First-principles data

orthorhombic Bi$_{2}$O$_{5}$Si in Cmc2$_{1}$, bismuth-site tin, in the growth that favours it most; r2SCAN with HSE06 band edges (remark: further charges may be stable); formation energy with Fermi level in mid gap: 1.81 eV
CaO$_{6}$P$_{2}$ in Cc, calcium-site yttrium, site 4a at 0.24 0.31 0.52, in the growth that favours it most; r2SCAN with HSE06 band edges (remark: further charges may be stable); formation energy with Fermi level in mid gap: 0.79 eV
AgBiF$_{4}$ in P4/mmm, silver self-interstitial, in the growth that favours it most; r2SCAN with HSE06 band edges (remark: further charges may be stable); formation energy with Fermi level in mid gap: 1.13 eV
CaCuP in P6$_{3}$/mmc, copper-site vacancy, in the growth that favours it most; r2SCAN with HSE06 band edges; formation energy with Fermi level in mid gap: -0.25 eV
2H-MoSe2 in P63/mmc, Se on Mo's site, in the growth that favours it most; r2SCAN+rVV10 with HSE06 band edges (remark: further charges may be stable; The perfect crystal gains by a distortion that a defect or a carrier set off in another calculation, so it is probably unstable at 0 K, and these numbers are for the undistorted form); formation energy with Fermi level in mid gap: 2.99 eV
O$_{6}$Sc$_{2}$Sr$_{3}$ in I4/mmm, strontium-site lithium, site 4e at 0 0 0.18, in the growth that favours it most; r2SCAN with HSE06 band edges (remark: further charges may be stable); formation energy with Fermi level in mid gap: 0.55 eV
Hf2ON2 in I4/mmm, Sm on Hf's site, in the growth that favours it most; r2SCAN with HSE06 band edges (remark: further charges may be stable); formation energy with Fermi level in mid gap: 2.28 eV
CrVO4-type InO$_{4}$P, indium-site zinc, in the growth that favours it most; r2SCAN with HSE06 band edges (remark: further charges may be stable); formation energy with Fermi level in mid gap: 0.64 eV
S$_{2}$Sn in R-3m, tin self-interstitial, in the growth that favours it most; r2SCAN+rVV10 with HSE06 band edges (remark: further charges may be stable); formation energy with Fermi level in mid gap: -1.38 eV
Sc$_{2}$Se$_{3}$ in C2/m, selenium-site bromine, site 4i at 0.26 0 0.75, in the growth that favours it most; r2SCAN with HSE06 band edges; formation energy with Fermi level in mid gap: -0.34 eV
FPSrZn in P4/nmm, fluorine-site oxygen, in the growth that favours it most; r2SCAN with HSE06 band edges; formation energy with Fermi level in mid gap: 0.77 eV
AgCuS in Pnma, copper-site magnesium, in the growth that favours it most; r2SCAN with HSE06 band edges (remark: further charges may be stable); formation energy with Fermi level in mid gap: 1.55 eV
LiN$_{3}$ in C2/m, nitrogen-site sulfur, site 4i at 0.38 0 0.26, in equilibrium with the phases into which the crystal would decompose; r2SCAN with HSE06 band edges (remark: further charges may be stable); formation energy with Fermi level in mid gap: 4.34 eV
hexagonal Li$_{3}$P in P6$_{3}$/mmc, phosphorus-site oxygen, in the growth that favours it most; r2SCAN with HSE06 band edges; formation energy with Fermi level in mid gap: 0.86 eV
Mg$_{2}$S$_{4}$SeZn$_{3}$ in I-4m2, selenium-site nitrogen, in the growth that favours it most; r2SCAN with HSE06 band edges (remark: further charges may be stable); formation energy with Fermi level in mid gap: 1.46 eV
phenacite-type Ge$_{3}$N$_{4}$, germanium-site vacancy, in equilibrium with the phases into which the crystal would decompose; r2SCAN with HSE06 band edges; formation energy with Fermi level in mid gap: 6.42 eV